compound; space group; theory; result
Al2GaB2P5; Cm; DFT-PBEsol; "cell volume V 328.1 Å³; number of formula units Z 2"
hexagonal close-packed Zn; -; DFT-r2SCAN; unit cell volume (2 atoms) 28.43 Å³
MgMnV2O6; P1; DFT-r2SCAN; conventional cell volume (10 atoms) 101.2 Å³
La2Ru2SnSi; P4mm; DFT-HSE06; "conventional cell volume 139.2 Å³; number of formula units Z 1"
La2ZnRhSe6; P1; r2SCAN+rVV10; "unit cell volume 1892 Å³; number of formula units Z 8"
TlUS3; Pm-3m; r2SCAN+rVV10; "conventional cell volume 137.7 Å³; number of formula units Z 1; volume per atom 27.54 Å³"
AuSbS; C2/m; PET-OMAD-S (machine-learned potential); volume of the unit cell (Z = 4) 274.1 Å³
Bi3CdO5I; P21; r2SCAN+D4; "conventional cell volume (20 atoms) 396.4 Å³; volume per atom 19.82 Å³"
Tl2GeTe; I-42d; DFT-r2SCAN; cell volume (Z = 4) 564.0 Å³
Pt2SnSi; P21/m; DFT-PBEsol; unit cell volume (8 atoms) 139.5 Å³
ZrTiSi2; P2/m; LAK; "unit cell volume 66.56 Å³; number of atoms in the cell 4"
33R-SiC; -; PET-OMat-S (machine-learned potential); unit cell volume (hexagonal axes, Z = 33) 692.1 Å³
MgAl2S4; Cmcm; DFT-r2SCAN; "unit cell volume 640.4 Å³; number of formula units Z 4; volume per atom 22.87 Å³"
MgMo2O4; Fd-3m; PET-MAD-S 1.6 (machine-learned potential); "volume of the conventional unit cell 621.9 Å³; number of formula units Z 8"
Fe2Co3Ge; P-3m1; r2SCAN+rVV10; "unit cell volume 68.91 Å³; number of atoms in the cell 6; volume per atom 11.48 Å³"
2H-CuScO2; P63/mmc; PET-MAD-S 1.6 (machine-learned potential); "volume of the unit cell 101.6 Å³; number of formula units Z 2"
Bi2MnFeO6; Pm; r2SCAN+U+rVV10; volume of the conventional unit cell (Z = 1) 130.7 Å³
Ti3InO; Cmmm; MACE-MPA-0 (machine-learned potential); "volume of the unit cell 305.4 Å³; number of atoms in the cell 20"
K2SO3; P-3m1; DFT-r2SCAN; "unit cell volume 212.8 Å³; number of formula units Z 2; volume per atom 17.73 Å³"
Sc2BiAs; P4/nmm; DFT-r2SCAN; volume of the conventional unit cell (8 atoms) 191.1 Å³
ZrGe2SiO8; P3m1; MACE-MPA-0+D3(BJ) (machine-learned potential); volume of the unit cell (12 atoms) 270.7 Å³
4Hc-TaSe2; P6_3mc; BEEF-vdW; volume of the unit cell (12 atoms) 288.5 Å³
CsOsF6; R-3; DFT-PBEsol; "unit cell volume (hexagonal axes, Z = 3) 440.9 Å³; volume per atom 18.37 Å³"
GeSeSO8; Cm; PBEsol+D3(BJ); "conventional cell volume 291.6 Å³; number of atoms in the cell 22"
HfScN2; P4/nmm; DFT-PBE; "cell volume 92.75 Å³; number of formula units Z 2"
Zr2Br3Cl3; P-62m; r2SCAN+rVV10; "conventional cell volume 231.1 Å³; number of formula units Z 1; volume per atom 28.89 Å³"
NbSbF; R3m; DFT-PBE; cell volume V (hexagonal axes, 9 atoms) 188.9 Å³
MgRh3; Pm-3m; DFT-r2SCAN; unit cell volume (Z = 1) 56.80 Å³
As2Sn2O7; Fd-3m; DFT-r2SCAN; "unit cell volume 1075 Å³; number of formula units Z 8"
CdGa2O4; I-4; AM05; "volume of the unit cell 202.8 Å³; number of atoms in the cell 14"
Ta2WPtSe8; P-6m2; r2SCAN+D3(BJ); "unit cell volume 258.1 Å³; number of atoms in the cell 12"
Zn2SnSiO6; P2_1/c; DFT-r2SCAN; "unit cell volume 192.2 Å³; number of formula units Z 2"